glassy Al25Hf12.5O62.5, I_O, averaged over sites | hybrid DFT (HSE06) (remark: this method missed its lab check; a learned potential made the glass) | ε_vert(-1→0) − E_VBM 3.37 eV | vertical charge transition level below the CBM, charge -1 to 0 2.41 eV
glassy O66.67Zr33.33, Mg_i, averaged over sites | hybrid DFT (HSE06) (remark: this method missed its lab check; a learned potential made the glass; only 1 of 6 sites gave a value) | ε_vert(+1→+2) − E_VBM 2.84 eV | vertical charge transition level below the CBM, charge +1 to +2 2.14 eV | ε_vert(0→+1) − E_VBM 3.68 eV | vertical charge transition level below the CBM, charge 0 to +1 1.30 eV